Compound	Space group	Theory	Result
Co3Au2Ga8	Cmmm	r2SCAN meta-GGA	cell volume V 403.0 Å³; number of atoms in the cell 26
TiCoIrAl	Pmmm	SevenNet-l3i5 (machine-learned potential)	conventional cell volume (4 atoms) 54.01 Å³
TlCdI3	Cmcm	WC	cell volume V (Z = 4) 712.3 Å³
Sn2PbZnSeTe3	Amm2	r2SCAN meta-GGA	cell volume V (16 atoms) 505.7 Å³
SrYScTe4	P2/m	r2SCAN meta-GGA	volume of the unit cell (7 atoms) 244.6 Å³; volume per atom 34.94 Å³
LuVAs2Cl2	Pm	PBE+D3(BJ)	unit cell volume 137.3 Å³; number of formula units Z 1
ordered Mo0.75W0.25Se3	R-3	GAM	cell volume V (hexagonal axes, 48 atoms) 1121 Å³; volume per atom 23.35 Å³
Ni7SnP2	I4/mmm	r2SCAN meta-GGA	conventional cell volume 240.4 Å³; number of formula units Z 2
Tl3I2Br	P-6m2	DFT (PBE)	cell volume V 257.1 Å³; number of formula units Z 1
ThRu3B2	P6/mmm	r2SCAN meta-GGA	unit cell volume (6 atoms) 81.06 Å³
InSbO2	P63/mmc	rev-vdW-DF2	unit cell volume (8 atoms) 130.4 Å³; volume per atom 16.30 Å³
Nb2VZn	P4/mmm	DFT (PBEsol)	volume of the unit cell 61.80 Å³; number of formula units Z 1